CdCsSe3Tb in Cmcm, no. 63
functional: vdW-DF3-opt2
cell volume: 740.2 Å³
number of atoms in the cell: 24

HeSi in Fd-3m
functional: r2SCAN
cell volume: 197.6 Å³
number of atoms in the cell: 16

Lu2O2S in P-3m1, no. 164
functional: r2SCAN
cell volume: 76.79 Å³
number of formula units Z: 1

In3S6Y in P21/m, no. 11
functional: HSE06+D3
cell volume: 413.2 Å³
number of atoms in the cell: 20
volume per atom: 20.66 Å³

AlAsInSb in Pmm2, no. 25
functional: PBE
cell volume: 119.5 Å³
number of formula units Z: 1

Ag4BaLa in F-43m, no. 216
functional: HSE06
cell volume (Z = 4): 606.8 Å³

LaNiO2 in P4/mmm
functional: PBEsol
remark: doubtful
cell volume (4 atoms): 50.58 Å³

MnPt in P4/mmm, no. 123
functional: AM05
remark: doubtful: the run may have ended in a false, metastable or unconverged electronic or spin state
cell volume (2 atoms): 27.62 Å³